compound	symmetry	system	method	effective mass of electrons [m_e]
MgO	Fm-3m	-0.8% uniaxial strain along [001]	DFT (PBEsol)	0.35
AlB2N3	I-4m2	-0.5% biaxial strain in the (100) plane	DFT-LDA	0.43